ordered PtGe0.5Si0.5 (Pmn21) (with the lattice vectors of Ni2GeSi) was studied in PBEsol, where its EPC constant λ equals 0.286 and its electron mean free path λ (300 K) equals 13.49 nm.
Within PBEsol, MgRh2In (Fm-3m) (with the lattice vectors of MgNi2In) is found to have an EPC constant λ of 0.081 and an electron mean free path λ (300 K) of 40.30 nm.